| crystal | space group | method | result |
|---|---|---|---|
| Lu2PtGe6 | No. 12 | r2SCAN | unit cell volume 692.6 Å³; number of formula units Z 4; volume per atom 19.24 Å³ |
| PbGe | P63mc | MACE-MPA-0 (machine-learned potential) | cell volume (Z = 2) 127.6 Å³ |
| Ni3ZnO7 | R-3 | GAM | volume of the unit cell (hexagonal axes, 66 atoms) 722.5 Å³ |
| La4CON2 | No. 166 | r2SCAN | cell volume V (hexagonal axes) 457.2 Å³; number of atoms in the cell 24 |
| La4FeSb2S10 | No. 57 | PBE | unit cell volume 1540 Å³; number of formula units Z 4 |
| Cs2AgCl7 | No. 139 | r2SCAN | unit cell volume (20 atoms) 624.4 Å³; volume per atom 31.22 Å³ |
| PtAsO2F6 | No. 65 | r2SCAN+D3(BJ) | volume of the conventional unit cell 258.8 Å³; number of atoms in the cell 20 |
| Sr4SnAt4 | C2/m | r2SCAN+rVV10 | unit cell volume 793.6 Å³; number of formula units Z 2 |
| tetragonal zirconia | - | r2SCAN | unit cell volume (6 atoms) 67.80 Å³; volume per atom 11.30 Å³ |
| farringtonite Mg3(PO4)2 | P21/c | r2SCAN | cell volume 316.7 Å³; number of formula units Z 2 |
| VMo5Al2 | No. 115 | SevenNet-0 (machine-learned potential) | volume of the unit cell 121.4 Å³; number of atoms in the cell 8 |
| C2H10Cl2N2 | P21/c | r2SCAN+rVV10 | volume of the unit cell (Z = 2) 292.2 Å³ |
| sodium sulfide (Na2S) | No. 194 | PET-OMAD-S (machine-learned potential) | conventional cell volume 120.3 Å³; number of atoms in the cell 6 |
| CsAuTeSe2 | C2/c | r2SCAN | unit cell volume (Z = 4) 707.5 Å³; volume per atom 35.38 Å³ |
| Al2Zr2P2F7 | No. 139 | r2SCAN | cell volume 375.2 Å³; number of formula units Z 2 |
| Au2Se | No. 129 | r2SCAN+rVV10 | cell volume V (Z = 2) 143.9 Å³ |